Computed values

Formula & Symmetry & Theory & Result \\
\hline
C6H6IKO4S & P21/c & r²SCAN+rVV10 & energy above hull 209 meV/atom; cohesive energy 4.64 eV/atom; density 2.34 g/cm³; formation energy with spin-orbit coupling -0.583 eV/atom \\
hexagonal Cr$_2$AuAgSe$_4$ & P-6m2, no. 187 & r²SCAN & energy above hull 10 meV/atom; cohesive energy 3.49 eV/atom; density 6.64 g/cm³; formation energy with spin-orbit coupling -0.556 eV/atom \\
LiCaUS4 & Imma & r²SCAN+rVV10 & energy above hull 61 meV/atom; cohesive energy 4.94 eV/atom; density 3.94 g/cm³; formation energy with spin-orbit coupling -1.793 eV/atom \\
trigonal In$_2$Cs$_3$F$_9$ & P-3m1, no. 164 & r²SCAN & energy above hull 48 meV/atom; cohesive energy 3.97 eV/atom; density 4.80 g/cm³ \\